HSE06 hybrid DFT predicts that a (0001)-oriented surface of 3R-tungsten disulphide in R3m (S-terminated, with W beneath, from the bulk band edges) has a conduction band minimum below the vacuum level of 3.79 eV. r²SCAN with HSE06 band edges gives the point defect $\mathrm{Va_{Zn}}$ in cubic Zn$_{4}$P$_{6}$ON$_{12}$ in I$\bar{4}$3m a (−2/−1) charge transition level above the VBM of 1.52 eV and a (−2/−1) charge transition level below the CBM of 3.12 eV. r²SCAN+rVV10 gives orthorhombic Sr$_{2}$MnZrSe$_{5}$ in Cmc2$_{1}$ a bulk modulus B of 43 GPa. r²SCAN+rVV10 gives triclinic C$_{16}$H$_{13}$BrO$_{2}$S in P$\bar{1}$ a ΔE(VB1–VB2) of 0.04 eV. r2SCAN meta-GGA gives V2Ni3B2 in Cmmm a CIELAB lightness of 80, an a* of 1, a yellowness (b*) of 1 and a CIELAB chroma of 1. DFT (PBEsol) gives cubic CuSn$_{2}$ in Fm$\bar{3}$m (at the lattice parameters of IrSn$_{2}$) a shear modulus (VRH average) of 12.84 GPa, a Young's modulus (Voigt–Reuss–Hill average) of 36.61 GPa, a single-crystal elastic constant C11 of 127.1 GPa, a single-crystal elastic constant C12 of 58.84 GPa, a single-crystal elastic constant C44 of 5.74 GPa and a Poisson's ratio ν$_{H}$ in the Hill approximation of 0.425. r2SCAN meta-GGA gives orthorhombic LaCoGe$_{2}$ in Cmcm a calculated band-gap energy of 0.00 eV. r2SCAN meta-GGA predicts that orthorhombic V$_{3}$Rh$_{5}$ in Amm2 has a formation energy per atom of -0.40 eV per atom. optPBE-vdW gives a (0001)-oriented surface of trigonal Mn$_{2}$Ga$_{2}$Sn in P$\bar{3}$m1 (5.0 Å thick) a WF of 4.63 eV. r²SCAN+U predicts that triclinic FeSc$_{2}$SnO$_{6}$ in P1 has a vibrational free energy F$_{vib}$ at T = 50 K of 66 meV/atom, a vibrational free energy F$_{vib}$ at T = 100 K of 65 meV/atom, a vibrational free energy F$_{vib}$ at T = 200 K of 57 meV/atom, a vibrational free energy F$_{vib}$ at T = 298 K of 42 meV/atom, a vibrational free energy F$_{vib}$ at T = 600 K of -40 meV/atom and a vibrational free energy F$_{vib}$ at T = 1000 K of -205 meV/atom. r²SCAN+rVV10 gives Cs2Cd2AsP in P4mm a ΔE(VB1–VB2) of 0.00 eV. r²SCAN with HSE06 band edges gives the point defect $\mathrm{Va_{Zn}}$ in orthorhombic Mg$_{2}$ZnO$_{3}$ in Cmc2$_{1}$ a (−2/−1) charge transition level above the VBM of 2.80 eV and a (−2/−1) charge transition level below the CBM of 1.50 eV. r2SCAN meta-GGA predicts that rhombohedral Mg$_{3}$Rh$_{4}$In in R$\bar{3}$m has a mean atoms-in-molecules (AIM) charge on Mg of 1.59 e, a mean atoms-in-molecules (AIM) charge on Rh of -1.32 e and a mean atoms-in-molecules (AIM) charge on In of 0.52 e. DFT (PBEsol) gives monoclinic Cu$_{5}$AgO$_{2}$ in Cm a bulk modulus B of 124 GPa. r²SCAN+rVV10 predicts that Sn4TeSeS2 in P2/m has a second-order elastic constant C$_{44}$ of 48.9 GPa, a second-order elastic constant C$_{55}$ of 49.3 GPa, a second-order elastic constant C$_{66}$ of 34.0 GPa, a second-order elastic constant C$_{15}$ of -22.8 GPa, a second-order elastic constant C$_{25}$ of 20.9 GPa and a second-order elastic constant C$_{35}$ of 0.5 GPa. r²SCAN+U, quasi-harmonic to first order gives orthorhombic MgV$_{2}$O$_{5}$ in Cmcm an average linear thermal expansion coefficient at room temperature (r2SCAN+U) of 4.6 ppm/°C, a mean α$_{L}$ (r²SCAN+U, 300–1000 K) of 6.2 ppm/°C, a Grüneisen γ (r²SCAN+U, 300 K) of 0.62 and a r2SCAN+U thermal pressure coefficient at room temperature of 1.47 MPa/K.